First-principles data

| crystal | symmetry | method | result |
|---|---|---|---|
| W2Al5 | P4/mbm | r2SCAN | distance to the convex hull 105 meV/atom; atomisation energy per atom 4.93 eV/atom; density of states at the Fermi energy 0.41 per eV per atom; γ<sub>band</sub> 6.79 mJ/(mol K²); crystallographic density D<sub>x</sub> 7.36 g/cm^3; spin-orbit-corrected formation energy per atom -0.081 eV/atom |
| SrMo4O12 | Im-3m | r2SCAN+U | distance to the convex hull 91 meV/atom; density of states at the Fermi energy 0.17 per eV per atom; γ<sub>band</sub> 6.8 mJ/(mol K²); crystallographic density D<sub>x</sub> 4.88 g/cm^3 |
| tetragonal Sn<sub>4</sub>Ga<sub>3</sub>MgBa<sub>2</sub> | P-4m2 | r2SCAN | distance to the convex hull 47 meV/atom; atomisation energy per atom 3.18 eV/atom; density of states at the Fermi energy 0.28 per eV per atom; γ<sub>band</sub> 6.7 mJ/(mol K²); crystallographic density D<sub>x</sub> 5.86 g/cm^3; spin-orbit-corrected formation energy per atom -0.446 eV/atom |
| orthorhombic Ga<sub>4</sub>ZnTi<sub>3</sub> | Pmna | r2SCAN | distance to the convex hull 68 meV/atom; atomisation energy per atom 3.77 eV/atom; density of states at the Fermi energy 0.48 per eV per atom; γ<sub>band</sub> 9.04 mJ/(mol K²); crystallographic density D<sub>x</sub> 6.57 g/cm^3 |
| TiCoP | Pnma | r2SCAN | distance to the convex hull 0.0 meV/atom; atomisation energy per atom 5.40 eV/atom; density of states at the Fermi energy 0.17 per eV per atom; γ<sub>band</sub> 1.20 mJ/(mol K²); crystallographic density D<sub>x</sub> 6.36 g/cm^3 |
| tetragonal ZnCo<sub>2</sub>Ge | P4/mmm | r2SCAN | distance to the convex hull 88 meV/atom; atomisation energy per atom 3.69 eV/atom; density of states at the Fermi energy 0.33 per eV per atom; γ<sub>band</sub> 3.12 mJ/(mol K²); crystallographic density D<sub>x</sub> 9.13 g/cm^3 |
| monoclinic Zn<sub>4</sub>Au<sub>2</sub>Mg<sub>3</sub> | C2/m | r2SCAN | distance to the convex hull 67 meV/atom; atomisation energy per atom 2.26 eV/atom; density of states at the Fermi energy 0.32 per eV per atom; γ<sub>band</sub> 6.75 mJ/(mol K²); crystallographic density D<sub>x</sub> 7.62 g/cm^3; spin-orbit-corrected formation energy per atom -0.285 eV/atom |
| orthorhombic AlZrSc<sub>4</sub> | Cmmm | r2SCAN | distance to the convex hull 67 meV/atom; atomisation energy per atom 4.37 eV/atom; density of states at the Fermi energy 1.06 per eV per atom; γ<sub>band</sub> 15.00 mJ/(mol K²); crystallographic density D<sub>x</sub> 3.66 g/cm^3 |
| tetragonal ZnNi<sub>5</sub>P | P4/mmm | r2SCAN | distance to the convex hull 5 meV/atom; atomisation energy per atom 4.34 eV/atom; density of states at the Fermi energy 0.77 per eV per atom; γ<sub>band</sub> 12.60 mJ/(mol K²); crystallographic density D<sub>x</sub> 8.23 g/cm^3 |
| orthorhombic Ni<sub>2</sub>Zr<sub>2</sub>Si<sub>3</sub> | Cmcm | r2SCAN | distance to the convex hull 48 meV/atom; atomisation energy per atom 5.79 eV/atom; density of states at the Fermi energy 0.36 per eV per atom; γ<sub>band</sub> 5.88 mJ/(mol K²); crystallographic density D<sub>x</sub> 6.22 g/cm^3 |
| orthorhombic AlZn<sub>2</sub>Zr<sub>2</sub> | Cmmm | r2SCAN | distance to the convex hull 20 meV/atom; atomisation energy per atom 4.01 eV/atom; density of states at the Fermi energy 0.43 per eV per atom; γ<sub>band</sub> 5.00 mJ/(mol K²); crystallographic density D<sub>x</sub> 6.34 g/cm^3 |
| SrPdCuZn | R3m | r2SCAN | distance to the convex hull 23 meV/atom; atomisation energy per atom 3.22 eV/atom; density of states at the Fermi energy 0.39 per eV per atom; γ<sub>band</sub> 3.72 mJ/(mol K²); crystallographic density D<sub>x</sub> 6.26 g/cm^3 |
| monoclinic Rh<sub>2</sub>Ni<sub>3</sub>Ti<sub>4</sub> | C2/m | r2SCAN | distance to the convex hull 95 meV/atom; atomisation energy per atom 5.36 eV/atom; density of states at the Fermi energy 0.80 per eV per atom; γ<sub>band</sub> 17.10 mJ/(mol K²); crystallographic density D<sub>x</sub> 7.79 g/cm^3 |
| tetragonal InPd<sub>14</sub>Te | P4/mmm | r2SCAN | distance to the convex hull 22 meV/atom; atomisation energy per atom 4.07 eV/atom; density of states at the Fermi energy 0.86 per eV per atom; γ<sub>band</sub> 32.5 mJ/(mol K²); crystallographic density D<sub>x</sub> 11.56 g/cm^3; spin-orbit-corrected formation energy per atom -0.183 eV/atom |
| hexagonal Sn<sub>3</sub>RuCo<sub>2</sub>Sc<sub>3</sub> | P-62m | r2SCAN | distance to the convex hull 63 meV/atom; atomisation energy per atom 4.65 eV/atom; density of states at the Fermi energy 0.57 per eV per atom; γ<sub>band</sub> 11.97 mJ/(mol K²); crystallographic density D<sub>x</sub> 7.27 g/cm^3; spin-orbit-corrected formation energy per atom -0.473 eV/atom |
| monoclinic Ga<sub>2</sub>Au<sub>8</sub>Si | C2/m | r2SCAN | distance to the convex hull 61 meV/atom; atomisation energy per atom 3.46 eV/atom; density of states at the Fermi energy 0.27 per eV per atom; γ<sub>band</sub> 7.0 mJ/(mol K²); crystallographic density D<sub>x</sub> 14.61 g/cm^3; spin-orbit-corrected formation energy per atom -0.036 eV/atom |